Calculated properties

Within PBE, a sheet of NiBr2 (two layers, parallel, Br over Ni) is found to have an electron affinity of 5.2 eV.

Within HSE06@PBE, antifluorite Li2Se (+1.5% biaxial strain in the (001) plane, other dimensions held) is found to have a computed energy gap of 3.7 eV.

Within r2SCAN, rock salt TiN (Fm-3m, #225) (+2.4% uniaxial strain along [111], other dimensions held) is found to have a DOS within ~0.2 eV of E_F of 0.422 states/eV per atom, a mean Fermi velocity ⟨v_F⟩ of 7.062 10⁵ m/s, a free-carrier plasma energy averaged over all directions of 7.675 eV, an in-plane Drude plasma frequency of 7.759 eV, an intraband plasma energy for polarisation parallel to the c axis of 7.504 eV and a directionally averaged resistivity–mean free path product of 6.100 10⁻¹⁶ Ω m². When unstrained TiN (Fm-3m) is measured, the plasma energy is 7 eV.

VNbCO (P3m1, #156) was studied in PBEsol, where its electrical resistivity at 300 K equals 35 μΩ·cm.

hexagonal La2O2S (+1.5% biaxial strain in the (0001) plane) was studied in r2SCAN, where its harmonic mean of the directional hole effective masses equals 1.795 mₑ, its strain energy equals 4.676 meV per atom and its average of the two in-plane principal stresses (tension taken as positive) equals 2.579 GPa.

Within r2SCAN, VMo2P (I-42m, #121) is found to have a crystallographic density D_x of 8.15 g/cm^3, a signed distance to the hull of all other phases (positive above) of 40 meV per atom, a cohesive energy E_c of 5.30 eV atom⁻¹ and a density of states at the Fermi energy of 0.56 per eV per atom.

Ra2SrF6 (P-3m1, #164) was studied in HSE06, where its V/N equals 20 Å³/atom.

Bi4V2O11 (Cm, #8) was studied in r2SCAN, where its total magnetic moment per atom equals 0.0 Bohr magnetons per atom.

Within VASP (PBEsol with hybrid band edges), B-doped diamond (C) with a dopant concentration of 10^17.65 cm⁻³, annealed at 575 °C after growth at 900 °C and a hydrogen pressure of 10^−3 bar (remark: hydrogen from H2 or its compound with the anion, whichever gives it the lower chemical potential) is found to have a log₁₀(p/cm⁻³) of 15.39, a solid solubility as log10(atoms/cm³) of 17.41 and a μ − μ_sat of 0.101 eV.

MgZnSe2 (I-42d, #122) was studied in perturbation theory for the dielectric response (r²SCAN), where its electronic dielectric constant used for the polaron calculation equals 5.18.

Within r²SCAN+rVV10, Ge3(PO4)Cl3 (R3, #146) is found to have a total magnetic moment per atom of 0.0 Bohr magnetons per atom.

Si2CSn (Pmn21) was studied in PBE+D3(BJ), where its electron effective mass m* equals 0.32 mₑ.

Within r2SCAN, beta-LiAl is found to have a shear elastic modulus of 41 GPa and an E of 97 GPa.

Within r2SCAN, B2 ZrRu (-1.5% biaxial strain in the (001) plane) is found to have a ρ_0λ along c of 17.63 10⁻¹⁶ Ω m², a strain energy of 9.179 meV per atom and an average of the two in-plane principal stresses (tension taken as positive) of -5.867 GPa.

Within LDA, LiGaSe2 (I-42d) is found to have an elastic tensor component C13 of 38.17 GPa, an elastic tensor component C33 of 58.68 GPa, an elastic tensor component C44 of 27.17 GPa, a ν (Hill average) of 0.319, a longitudinal sound velocity v_l (polycrystalline) of 3.905 km/s and a transverse acoustic velocity v_T in polycrystalline form of 2.014 km/s.

Within PBE, a neutral zirconium vacancy in Zr3Si3N8 (R3, #146) (28-atom cell, from the pure elements) (remark: doubtful: it includes the strain energy of another functional's geometry) is found to have a ΔE_f of 10.4 eV.

Within r2SCAN, K3Cd2F7 (Cmc21, #36) is found to have a computed minimum direct band gap of 4.44 eV.

CsCdH3 (Pm-3m, #221) was studied in PBEsol, where its softest optical mode frequency at q = 0 (negative if unstable) equals 83.57 1/cm.

Within rVV10, a two-dimensional structure of GeBi2Te4 (R-3m, #166) (2 layers) is found to have a cleavage energy of 0.4 J m-2.

Within r²SCAN+rVV10, SrHf2N3 (P-3m1, #164) is found to have a crystallographic density D_x of 10.23 g/cm^3, a signed distance to the hull of all other phases (positive above) of -19 meV per atom, a cohesive energy E_c of 6.76 eV atom⁻¹ and a density of states at the Fermi energy of 0.20 per eV per atom.

NaLiSi2C4 (P3m1, #156) was studied in G0W0 from r²SCAN, before the exciton, where its computed G0W0 band gap without excitonic effects equals 2.77 eV.

Within r²SCAN+rVV10, KNaLuF5 (C2/m) is found to have a total magnetic moment per atom of 0.0 Bohr magnetons per atom.

ThCo2Si2 (I4/mmm) (double counting: fixed, kelvin: 600) was studied in PBEsol+DMFT at 600 K with a fixed double counting, paramagnetic, where its charge gap of the paramagnetic DMFT solution equals 0.0 eV, its ratio of the DMFT effective mass to the band mass equals 1.7, its linear specific-heat coefficient γ (DMFT, per f.u.) equals 31.8 mJ/(mol K²), its DMFT long-time local moment along one axis in the paramagnetic state, maximum over sites equals 0.39 μ_B and its largest DMFT instantaneous local moment m_inst along the spin quantisation axis equals 1.42 μ_B.

a ZrGa2(010) slab (Cmmm, #65) (19.5 Å film) was studied in MACE-MPA-0 (machine-learned potential), where its surface energy σ equals 1.3 J m-2.